We ran r2SCAN meta-GGA on Pt₂MnAl (#123) and found that its Fermi-level DOS projected onto Pt 5d orbitals (per eV per Pt atom) is 0.12, its Fermi-level DOS projected onto Mn 3d orbitals (per eV per Mn atom) is 0.15 and its Fermi-level DOS projected onto Al 3p orbitals (per eV per Al atom) is 0.16.
We ran r2SCAN meta-GGA on LaCuAl₄Ge₂ (#166) and found that its reflectance at a wavelength of 450 nm is 50 %, its reflectance at a wavelength of 550 nm is 52 %, its reflectance at a wavelength of 633 nm is 50 % and its reflectance at a wavelength of 650 nm is 49 %.
We ran r2SCAN+rVV10 on Rb₄La₃PaTe₈ (#166) and found that its magnetic moment per atom is 0.00 Bohr magnetons per atom.
We ran r2SCAN meta-GGA on FePd₁₂Ga₃ (#123) and found that its maximum spin moment within an atomic sphere is 3.56 Bohr magnetons.
Experiment gives Zr (P63/mmc) a bulk modulus of 89.24 GPa (298 K). When alpha-Zr (#194) is calculated with r2SCAN meta-GGA, the K_0 is 95 GPa.
When SbPO₄ (#11) is calculated with HSE06 hybrid DFT, the theoretical smallest valence-to-conduction band separation at the same k-point is 5.82 eV.
We ran r2SCAN shifted to the HSE06 gap on BaGa₂O₄ (#40) and found that its direct-transition absorption onset at α = 1 × 10⁴ cm⁻¹ is 4.89 eV, its theoretical absorption onset energy minus bandgap is 0.08 eV, its direct-transition absorption onset at α = 10 × 10⁴ cm⁻¹ is 5.58 eV, its direct-transition absorption coefficient α(589 nm) is 0.00 per μm and its maximum theoretical PV efficiency for a 0.5-micrometer-thick absorber (direct absorption only) is 0.0 %.
We ran r2SCAN meta-GGA on Mg₃Al₂ (#213) and found that its volume per atom is 19.7 A^3/atom.
We ran r2SCAN+rVV10 on monoclinic copper germanium sulfide (010)/rhombohedral sodium lutetium sulfide (101̄4) and found that its W_sep is 0.733 J/m², its minimum distance across the interface d_min is 2.35 Å and its interface dipole is 1.62 eV.
We ran r2SCAN meta-GGA on HfGa (#141) and found that its maximum ρλ over the transport axes is 40.5 ×10⁻¹⁶ Ω m².
When La₃Co₂Ga₂ (#71) is calculated with r2SCAN meta-GGA, the shortest Co–Co bond length is 2.24 Å, the shortest Co–Ga distance is 2.49 Å, the shortest La–Co distance is 2.97 Å and the shortest La–Ga distance is 3.18 Å.
We ran r2SCAN+rVV10 with HSE06 band edges on the cubic scandium arsenide (100)/rhombohedral calcium carbonate (101̄4) interface (remark: this method failed a lab check: a barrier's change between two metals on one substrate) and found that its E_c − E_F at the interface is 2.91 eV and its E_F − E_v at the interface is 4.22 eV.
When C6H10S2 (P21/c) is calculated with r2SCAN+rVV10 shifted to the HSE06 gap, the refractive index along the b axis at 589 nm is 1.75, the refractive index along c* at a wavelength of 589 nm is 1.77 and the refractive index along the a axis at 589 nm is 1.92.
We ran HSE06 + spin-orbit coupling on mobile electrons in CsNbN₂ (#227) and found that its S (300 K, doping 1e+18 cm⁻³) is -443 μV K⁻¹, its S (300 K, doping 1e+19 cm⁻³) is -249 μV K⁻¹, its S (300 K, doping 1e+20 cm⁻³) is -92 μV K⁻¹ and its S (300 K, doping 1e+21 cm⁻³) is -34 μV K⁻¹.
When Sb-121 Mossbauer data on La₂GaSbO₇ (#74) is calculated with r2SCAN meta-GGA, the Sb Mössbauer isomer shift with respect to InSb is 7.69 mm/s, the electric quadrupole interaction parameter eQV_zz for antimony is -5.53 mm/s, the electric field gradient (EFG) V_zz at antimony nuclei is 12.6 ×10²¹ V/m² and the EFG asymmetry parameter η at the Sb site is 0.19.
When BaAuSi (#198) is calculated with r2SCAN meta-GGA, the modulus of elasticity in shear is 26 GPa and the Young's modulus E is 68 GPa.
We ran HSE06 + spin-orbit coupling on mobile electrons in SbSeS₅ (#1) and found that its maximum PF/τ at 300 K is 8.4 ×10¹⁰ W/(m K² s), its maximum PF/τ at 600 K is 14 ×10¹⁰ W/(m K² s) and its maximum PF/τ at 900 K is 17 ×10¹⁰ W/(m K² s).
When MgBeSn₂P₂As₂ (#1) (ε_biax = +1% in the (001) plane) is calculated with DFT (PBEsol) (remark: without LO-TO splitting), the top zone-centre optical mode is 531 1/cm.
When Li₅WO₅ (#12) is calculated with r2SCAN+U, the volume per atom is 9.6 A^3/atom.
When SrCaZnSbP (Cmc21) (at 600 K) is calculated with r2SCAN+rVV10, the v_median of heat carriers along the axis of largest κ is 1.5 km/s and the κ-weighted median phonon lifetime for transport along the most conductive direction is 3.4 ps.
When Sr₂OIBr (#46) (ε_biax = +0.75% in the (100) plane) is calculated with r2SCAN meta-GGA, the lowest zone-center optical phonon frequency (negative if imaginary) is 34.79 1/cm, the average high-frequency dielectric constant is 3.363 and the n_∞ (orientational average) is 1.834.
We ran r2SCAN meta-GGA on Y14ScMg (Amm2) and found that its electron count per formula unit in the interstitial region is 0.22.
When Sr₃TeO₆ (#14) is calculated with r2SCAN meta-GGA, the maximum phonon frequency is 710 1/cm, the highest Γ-point LO phonon wavenumber is 710 1/cm, the phonon band center is 313 1/cm, the first-moment Debye temperature is 600 K, the largest phonon band gap is 93 1/cm and the ZPE is 58.1 meV/atom.
When defect chalcopyrite ZnIn₂Se₄ (temperature: 300 K) is calculated with r2SCAN+rVV10, the lattice contribution to the thermal conductivity parallel to a is 4.7 W/(m K), the b-axis lattice thermal conductivity is 4.7 W/(m K) and the κ_L along c is 5.1 W/(m K).